First-principles data

Task: estimate the r²SCAN+U and HSE06 result for monoclinic SrLaMnTaO<sub>6</sub> [Pc].
Answer: maximum e<sub>33</sub> over all directions 0.44 C m⁻², piezoelectric coefficient d<sub>33</sub> maximized over crystal orientation 2.3 pC/N, largest shear piezoelectric strain coefficient 4.9 pC/N, magnitude of d<sub>h</sub> 1.5 pC/N, effective g<sub>33</sub> along the optimum direction 9.5 mV m/N and max. thickness-mode k² 0.3 %

Task: estimate the r2SCAN meta-GGA result for tetragonal SrAu<sub>2</sub> [I4<sub>1</sub>/amd].
Answer: resistivity–mean free path product along the worst axis 31.7 ×10⁻¹⁶ Ω m²

Task: estimate the r²SCAN+rVV10 shifted to the HSE06 gap result for C6H9Cl3O [P21/c].
Answer: threshold energy for direct absorption of 1 per micrometer 5.33 eV, calculated E<sub>onset</sub> − E<sub>g</sub> 0.01 eV, threshold energy for direct absorption of 10 per micrometer 7.25 eV, direct absorption coefficient at 589 nm 0.00 per μm and η<sub>max</sub> of an ideal 0.5 μm thick solar cell (direct transitions only) 0.0 %

Task: estimate the DFT-LDA result for orthorhombic Al<sub>2</sub>NAs [Pmma] (using the Al<sub>2</sub>NP cell parameters).
Answer: calculated bandgap 0.0 eV

Q: What does r²SCAN+rVV10 shifted to the HSE06 gap give for Mg3ZnPo4 [P-43m]?
A: The n<sub>∞</sub> is 2.66, the high-frequency dielectric constant is 7.09, the refractive index n (λ = 589 nm) is 2.98, the threshold energy for direct absorption of 1 per micrometer is 1.50 eV, the calculated E<sub>onset</sub> − E<sub>g</sub> is 0.04 eV and the threshold energy for direct absorption of 10 per micrometer is 2.62 eV.

Q: What does r2SCAN meta-GGA give for rhombohedral Ti<sub>3</sub>RuSe<sub>6</sub> [R-3]?
A: The stiffness coefficient c<sub>11</sub> is 123 GPa, the stiffness coefficient c<sub>13</sub> is 52.0 GPa, the stiffness coefficient c<sub>33</sub> is 132 GPa and the stiffness coefficient c<sub>44</sub> is 69.1 GPa.

Task: estimate the r²SCAN+U result for monoclinic SrV<sub>3</sub>O<sub>8</sub> [C2/m] (remark: without LO-TO splitting).
Answer: ω<sub>max</sub>(Γ) 964 cm^-1

Q: What does r²SCAN+rVV10 give for monoclinic Cs<sub>2</sub>GaAcI<sub>6</sub> [C2/m]?
A: The energy above hull (E<sub>hull</sub>) is 95 meV per atom, the E<sub>coh</sub> is 3.19 eV/atom, the volumetric mass density is 4.47 g cm⁻³ and the formation energy with SOC is -1.464 eV/atom.

Q: What does r2SCAN meta-GGA give for the 151Eu Mössbauer parameters of cubic K<sub>2</sub>EuIO<sub>6</sub> [Fm-3m]?
A: The Eu IS vs. EuF<sub>3</sub> is 1.4 mm/s.

Q: What does r²SCAN+rVV10 give for trigonal WMoSe<sub>2</sub>S<sub>2</sub> [P3m1] (at 300 kelvin)?
A: The median mean free path of heat-carrying phonons is 180 nm, the median v<sub>g</sub> of heat-carrying phonons is 2.9 km s⁻¹ and the median lifetime of the phonons responsible for heat conduction is 45 ps.

Q: What does r2SCAN meta-GGA give for cubic Ti<sub>2</sub>PtAl [F-43m]?
A: The average net Bader charge per Ti atom is 1.00 e, the average net Bader charge per Pt atom is -3.19 e and the average net Bader charge per Al atom is 1.18 e.

Task: estimate the r2SCAN meta-GGA result for orthorhombic Yb<sub>2</sub>Ni<sub>3</sub>B<sub>6</sub> [Cmmm].
Answer: magnitude of the spin contribution to the ytterbium magnetic moment in the presence of SOC 0.25 μ_B

Task: estimate the r²SCAN+rVV10 result for a film of face-centered cubic Al(111) on cubic Th<sub>3</sub>P<sub>4</sub>(110), coincidence cell 3 (remark: this method failed a lab check: work of separation).
Answer: W<sub>sep</sub> 1.47 J/m²

Q: What does DFT (PBEsol) give for hexagonal ZnV<sub>4</sub>GaC<sub>2</sub> [P-6m2]?
A: The volume is 12 Å^3/atom.

Q: What does DD-RSH-CAM give for H in an interstitial position (H<sub>i</sub>) in monoclinic ZrMo<sub>2</sub>O<sub>8</sub> [C2/m] (remark: further charges may be stable)?
A: The ZPL (h⁺ capture at q = 0) is 4.31 eV, the relaxation energy for hole capture in charge state 0 is 1.32 eV, the mean energy of the phonons coupled to hole capture by a centre of charge 0 is 96 meV, the lower-bound estimate of the Huang–Rhys parameter S for hole trapping in charge state 0 is 13.7, the classical hole capture barrier from the configuration coordinate diagram (initial charge 0) is 1.71 eV and the peak emission energy E<sub>em</sub> for hole capture at charge 0 (if radiative) is 3.00 eV.

Task: estimate the r2SCAN meta-GGA result for orthorhombic Sc<sub>3</sub>CrC<sub>4</sub> [Immm].
Answer: stiffness coefficient c<sub>44</sub> 137 GPa, stiffness coefficient c<sub>55</sub> 123 GPa and stiffness coefficient c<sub>66</sub> 134 GPa

Q: What does r2SCAN meta-GGA give for monoclinic Ti<sub>2</sub>Nb<sub>2</sub>Mo<sub>3</sub> [C2/m]?
A: The g(E<sub>F</sub>) is 0.96 per eV per atom.

Q: What does r2SCAN meta-GGA give for monoclinic CuSc<sub>2</sub>B<sub>4</sub>O<sub>10</sub> [P2<sub>1</sub>/c]?
A: The energy above hull (E<sub>hull</sub>) is 11 meV per atom, the E<sub>coh</sub> is 6.61 eV/atom and the volumetric mass density is 4.15 g cm⁻³.

Task: estimate the r²SCAN+rVV10 result for the (131) orthorhombic BaPdSb<sub>2</sub> surface [Cmcm] (top layer Pd, then Sb).
Answer: azimuthally averaged tensile surface stress 0.6 N/m

When unstrained WO3 (P21/c) is measured, the smallest direct gap is 3.5 eV (direct optical gap, photoelectrochemical).
Task: estimate the evGW0@PBEsol result for hexagonal WO<sub>3</sub> [P6/mmm] (under +1.12% shear between [1-100] and [0001]).
Answer: calculated lowest direct bandgap 2.356 eV

Task: estimate the HSE06 with spin–orbit coupling result for hole-type charge carriers in rhombohedral BiSbTe<sub>2</sub>S [R3m].
Answer: maximum power factor per unit relaxation time (PF/τ) at 600 K 41 ×10¹⁰ W/(m K² s) and maximum power factor per unit relaxation time (PF/τ) at 900 K 69 ×10¹⁰ W/(m K² s)

Q: What does GW (G0W0@PBEsol) give for monoclinic Cd<sub>4</sub>Sn<sub>2</sub>S<sub>3</sub>Se<sub>3</sub> [Cm] (using the Pb<sub>4</sub>Sn<sub>2</sub>S<sub>3</sub>Se<sub>3</sub> cell parameters) (remark: doubtful: the cells may differ in a second way, such as a distortion that only some of them made, so their differences needn't come from the stated change)?
A: The calculated bandgap is 0.9 eV.

Task: estimate the r2SCAN meta-GGA result for monoclinic Mg<sub>4</sub>Cu<sub>2</sub>Ga<sub>5</sub> [P2/m].
Answer: compression modulus 66 GPa

Q: What does r2SCAN meta-GGA give for the (111) C15 HfZn<sub>2</sub> surface [Fd-3m] (top layer Hf, then Zn)?
A: The work function is 3.7 eV.